Simulation summary

* C12H8Ca2O6 (010) [P21/c], H termination above HO2, from the bulk band edges: r2SCAN+rVV10 CBM depth below vacuum 3.12 eV
* amorphous Y0.6Al0.4O1.5 on Si: r2SCAN with hybrid band edges (remark: a learned potential made the glass; this method failed its lab check) conduction-edge offset (insulator minus the semiconductor) 1.752 eV, valence-edge offset (barrier for holes from the semiconductor into the insulator) 3.337 eV
* YSc2P3 [P-3m1]: r2SCAN 4d orbital population per Y atom (occupied states) 2.0, 3d orbital population per Sc atom (occupied states) 1.7, 3p orbital population per P atom (occupied states) 4.1, occupied P 3p band centre relative to E_F -2.43 eV
* Fe2RhCu [I4/mmm]: r2SCAN intensity reflection coefficient at 450 nm 57 %, intensity reflection coefficient at 550 nm 58 %, intensity reflection coefficient at 633 nm 62 %, intensity reflection coefficient at 650 nm 62 %
* CsAtCl2 [R-3m]: r2SCAN+rVV10 E_f -1.41 eV per atom
* Pt8Co2ZnHg [I4/mmm]: HSE06 E_f -0.34 eV per atom
* ZrAsO4 [Cm]: r2SCAN averaged Zr self-IFC 369 N/m, averaged As self-IFC 613 N/m, averaged O self-IFC 255 N/m
* NdZn(100)/CuSbS2(001) interface: r2SCAN+rVV10 shortest distance across the interface 2.48 Å, interface dipole -1.80 eV
* K2(BF4)F2 [Cm]: r2SCAN boron electric field gradient (V_zz) -0.29 ×10²¹ V/m², EFG asymmetry (B) 0.44, magnitude of the B quadrupole coupling constant 0.287 MHz, highest B NQR frequency 0.148 MHz
* ScSn2 [I41/amd]: r2SCAN density ρ 6.64 g/cc, energy relative to competing phases -10 meV/atom, atomization energy per atom 3.99 eV per atom, electronic density of states at the Fermi level N(E_F) 0.47 per eV per atom
* Mg4Nb4FeRu3Ni4 [P-43m]: SG4 DOS near E_F (about ±0.4 eV) 0.770 states/eV per atom
* Zr2Ru5SnSi2 [P4/mbm]: r2SCAN E_f -0.72 eV per atom